Calculated properties

DFT-r2SCAN run on Mg₂Rh₃In₂ [R3̄m, no. 166] finished: occupation n_4d per Rh atom = 8.7, EF-referenced center of mass of the occupied Rh 4d partial DOS = -2.08 eV, occupation n_5s per In atom = 1.2, EF-referenced center of mass of the occupied In 5s partial DOS = -6.13 eV, occupation n_5p per In atom = 2.2, EF-referenced center of mass of the occupied In 5p partial DOS = -3.20 eV